{"formula": "NiSnB2O6", "sg": "R-3, No. 148", "xc": "r2SCAN+U", "magnetic moment per formula unit [μB]": 2.0}
{"formula": "SnCl2", "sg": "P63/m, No. 176", "xc": "r2SCAN+rVV10", "net magnetic moment [μB/formula unit]": 0.00}
{"formula": "In4CdP4Se", "sg": "I-4, No. 82", "xc": "r2SCAN+rVV10", "total magnetic moment [μB/formula unit]": 0.00}
{"formula": "TaHf2GdB6", "sg": "Pm, No. 6", "xc": "r2SCAN", "total spin moment [μB/formula unit]": 0.00}
{"formula": "Ag3F2", "sg": "R-3, No. 148", "xc": "HSE06", "net magnetic moment [μB per formula unit]": 0.00}
{"formula": "AlZn2La4", "sg": "R-3m, No. 166", "xc": "r2SCAN", "magnetic moment per formula unit [μB]": 0.00}
{"formula": "InZnSbTe", "sg": "Pmn21, No. 31", "xc": "r2SCAN+rVV10", "M_tot [μB per formula unit]": 0.00}
{"formula": "Cr2VO5", "sg": "C2/c", "xc": "r2SCAN+U", "net magnetic moment [μB/formula unit]": 0.00}
{"formula": "AuNi2SrGe", "sg": "P4/nmm, No. 129", "xc": "PBE", "magnetic moment [μB/formula unit]": 0.00}
{"formula": "Li3NpPu2Te6", "sg": "C2/m", "xc": "r2SCAN+rVV10", "magnetic moment [μB/formula unit]": 14.00}
{"formula": "Ga8Se", "sg": "I4/mmm, No. 139", "xc": "PBEsol", "net magnetic moment [μB per formula unit]": 0.00}
{"formula": "Ta6MnCo9Si2", "sg": "P-3m1", "xc": "r2SCAN", "total magnetic moment [μB/formula unit]": 0.48}
{"formula": "CrCuS2", "sg": "R3m, No. 160", "xc": "r2SCAN+rVV10", "magnetic moment per formula unit [μB]": 0.00}
{"formula": "Sn2FeMnCa2", "sg": "P-4m2, No. 115", "xc": "r2SCAN", "remark": "the magnetic order is undecided", "magnetic moment per formula unit [μB]": 0.00}
{"formula": "Heusler GaMnCo2", "xc": "PBEsol", "total magnetic moment [μB/formula unit]": 4.07}
{"formula": "AuZn4LiSi4F30", "sg": "P-1, No. 2", "xc": "r2SCAN", "magnetic moment per formula unit [μB]": 0.00}